Computed values

Q: What does DFT (r2SCAN) give for tetragonal CaY$_{2}$Zn (space group P4/mmm, tetragonal)?
A: The Y–Zn nearest-neighbor distance is 3.06 Å and the Ca–Ca nearest-neighbor distance is 3.62 Å.

Q: What does DFT (r2SCAN) give for tetragonal NbPd$_{6}$Au (space group P4/mmm, tetragonal)?
A: The Nb–Pd nearest-neighbor distance is 2.74 Å, the Pd–Pd nearest-neighbor distance is 2.74 Å and the Pd–Au nearest-neighbor distance is 2.79 Å.

Task: estimate the DFT (r2SCAN) result for tetragonal Sc$_{2}$CoGa$_{8}$ (space group P4/mmm, tetragonal).
Answer: Co–Ga nearest-neighbor distance 2.42 Å, Ga–Ga nearest-neighbor distance 2.58 Å and Sc–Ga nearest-neighbor distance 2.86 Å

Q: What does r2SCAN+rVV10 give for La5AsS4 (space group I4/mmm)?
A: The La–S nearest-neighbor distance is 2.93 Å and the La–As nearest-neighbor distance is 2.97 Å.

Task: estimate the DFT (r2SCAN) result for tetragonal La$_{2}$Cu$_{4}$AsP$_{3}$ (space group P$\bar{4}$m2, tetragonal).
Answer: Cu–P nearest-neighbor distance 2.31 Å, Cu–As nearest-neighbor distance 2.43 Å and La–Cu nearest-neighbor distance 3.17 Å

Q: What does r2SCAN+rVV10 give for AuGa5Te8 (space group P-42m)?
A: The Ga–Te nearest-neighbor distance is 2.61 Å and the Au–Te nearest-neighbor distance is 2.71 Å.

Task: estimate the DFT (r2SCAN) result for monoclinic Pd$_{4}$BiAs (space group C2/c, monoclinic).
Answer: Pd–As nearest-neighbor distance 2.48 Å and Pd–Bi nearest-neighbor distance 2.81 Å

Q: What does DFT (r2SCAN) give for hexagonal Pd$_{3}$Zn (space group P6$_{3}$/mmc, hexagonal)?
A: The Pd–Pd nearest-neighbor distance is 2.72 Å and the Pd–Zn nearest-neighbor distance is 2.73 Å.

Task: estimate the DFT (r2SCAN) result for VNiRu2 (space group P4/mmm).
Answer: Ni–Ru nearest-neighbor distance 2.59 Å and V–Ru nearest-neighbor distance 2.59 Å

Task: estimate the DFT (r2SCAN) result for monoclinic Mg$_{4}$Cu$_{2}$Zn$_{3}$ (space group C2/m, monoclinic).
Answer: Cu–Zn nearest-neighbor distance 2.51 Å and Mg–Cu nearest-neighbor distance 2.60 Å

Q: What does r2SCAN+rVV10 give for monoclinic C$_{12}$H$_{8}$N$_{4}$S$_{4}$Zn (space group C2/c, monoclinic)?
A: The C–H nearest-neighbor distance is 1.08 Å, the C–N nearest-neighbor distance is 1.18 Å, the C–C nearest-neighbor distance is 1.38 Å, the C–S nearest-neighbor distance is 1.60 Å and the Zn–N nearest-neighbor distance is 1.91 Å.

Q: What does DFT (r2SCAN) give for trigonal NpCm$_{2}$O$_{6}$ (space group P$\bar{3}$m1, trigonal)?
A: The Np–O nearest-neighbor distance is 1.95 Å and the Cm–O nearest-neighbor distance is 2.34 Å.

Q: What does DFT (r2SCAN) give for InGaIrO6 (space group P-31c)?
A: The Ir–O nearest-neighbor distance is 1.92 Å, the Ga–O nearest-neighbor distance is 1.97 Å and the In–O nearest-neighbor distance is 2.19 Å.

Q: What does DFT (r2SCAN) give for monoclinic TaVP$_{4}$ (space group Cm, monoclinic)?
A: The P–P nearest-neighbor distance is 2.21 Å, the V–P nearest-neighbor distance is 2.44 Å and the Ta–P nearest-neighbor distance is 2.56 Å.

Task: estimate the DFT (r2SCAN) result for monoclinic LiNbSiO$_{5}$ (space group C2/c, monoclinic).
Answer: Si–O nearest-neighbor distance 1.63 Å, Li–O nearest-neighbor distance 1.92 Å and Nb–O nearest-neighbor distance 1.95 Å

Q: What does r2SCAN+rVV10 give for monoclinic Na$_{2}$BiInTe$_{4}$ (space group P2/m, monoclinic)?
A: The In–Te nearest-neighbor distance is 3.01 Å, the Bi–Te nearest-neighbor distance is 3.12 Å and the Na–Te nearest-neighbor distance is 3.18 Å.